Computed values

Ca3CdO4 [Cmmm] by SG4 => cell volume V (Z = 2) 215.3 Å³
Ag7AuAlGeSb [Cm] by PET-OMAD-S (machine-learned potential) => unit-cell volume (Z = 2) 380.8 Å³, volume per atom 17.31 Å³
Cu2Sn3 [P63/mmc] by DFT (r2SCAN) => unit cell volume (Z = 2) 206.8 Å³
Co2MnSn [Fm-3m] by DFT (r2SCAN) => cell volume (Z = 4) 210.7 Å³, volume per atom 13.17 Å³
HfPd2P2 [P-3m1] by DFT (LDA) => cell volume (Z = 1) 78.45 Å³
Ce2ThN [P4/nmm] by DFT (r2SCAN) => unit-cell volume (Z = 2) 181.5 Å³, volume per atom 22.69 Å³
IrPS [Pca21] by DFT (r2SCAN) => volume of the conventional unit cell 182.3 Å³, number of formula units Z 4, volume per atom 15.19 Å³
Mg2Zn3O5 [Cm] by PBE+D3(BJ) (remark: doubtful: the cell isn't fully relaxed) => unit cell volume 243.7 Å³, number of atoms in the cell 20
CuAu4ZnAl2 [R-3m] by DFT (r2SCAN) => unit-cell volume (hexagonal axes) 370.6 Å³, number of atoms in the cell 24
SrGeBr6 [Fm-3m] by DFT (r2SCAN) => unit cell volume (32 atoms) 1338 Å³
CsCl-type TiAu by DFT-PBE => unit cell volume 35.16 Å³, number of formula units Z 1, volume per atom 17.58 Å³
Th4ZnGa3 [Imm2] by DFT (r2SCAN) => unit cell volume 410.1 Å³, number of formula units Z 2, volume per atom 25.63 Å³
V6PdGa [Pm-3] by DFT (r2SCAN) => unit-cell volume 110.2 Å³, number of formula units Z 1
AuGaSe2 [P42/m] by r²SCAN+rVV10 => cell volume V 227.8 Å³, number of formula units Z 2
Sr2MgAl3 [Cm] by DFT-PBEsol => unit cell volume 312.5 Å³, number of formula units Z 2
Hf4Co2Cu [R-3m] by GAM => unit cell volume (hexagonal axes, 21 atoms) 369.0 Å³
WInO4 [C2/m] by hybrid DFT (HSE06) => unit cell volume (Z = 4) 286.1 Å³, volume per atom 11.92 Å³
LiHgGaS3 [Cc] by hybrid DFT (HSE06) => volume of the conventional unit cell 525.6 Å³, number of formula units Z 4
SrCaCl4 [I41/a] by r²SCAN+rVV10 => unit cell volume (24 atoms) 632.4 Å³
Zr6Co2Ru [Immm] by DFT (r2SCAN) => unit cell volume (36 atoms) 680.8 Å³, volume per atom 18.91 Å³
SrNbN2 [Pmmn] by DFT (r2SCAN) => unit-cell volume (Z = 2) 121.1 Å³
TiMo7 [R-3m] by DFT (r2SCAN) => unit cell volume (hexagonal axes, Z = 6) 749.3 Å³
Sc3MgSi [Amm2] by DFT (r2SCAN) => unit cell volume (Z = 16) 1749 Å³
Re3S4Te2 [P3m1] by SCAN+rVV10 => unit-cell volume (Z = 1) 186.4 Å³, volume per atom 20.71 Å³
Fe5Ni6Ge [Immm] by DFT-PBEsol => cell volume V (24 atoms) 261.9 Å³
Hf4Cu4Sn2Si2AsP3 [Fmm2] by SevenNet-0 (machine-learned potential) => unit cell volume (64 atoms) 1056 Å³
Mg3ZnO4 [Pm-3m] by DFT-PBEsol => unit cell volume 75.58 Å³, number of formula units Z 1
Mg2Hg4Se3S3 [P1] by SOGGA => cell volume (Z = 1) 309.9 Å³
MnRu2As [Fm-3m] by DFT (r2SCAN) => unit-cell volume 216.3 Å³, number of formula units Z 4
MnPtNi2 [P4/mmm] by PET-OMat-S (machine-learned potential) => unit cell volume (Z = 1) 50.39 Å³
Sc2PtS [Cmcm] by DFT (r2SCAN) => unit cell volume (Z = 4) 295.5 Å³
MoNbSe2Te2 [P3m1] by rVV10 => volume of the unit cell (Z = 1) 147.3 Å³